Calculated properties

Formula, Symmetry, Theory, net spin moment [μB per atom]
Tl2GeF6 (thallium hexafluorogermanate), "P-3m1, No. 164", HSE06, 0.00
Mg2PtSi, "P63/mmc, No. 194", r²SCAN, 0.00
PdSnTe, "F-43m, No. 216", r²SCAN, 0.00
Na2CdSe2, "Cmc21, No. 36", r2SCAN+rVV10, 0.00